When TiTaC2 (I41/amd) is calculated with PET-OMAD-S (machine-learned potential), the E_f is -0.89 eV per atom.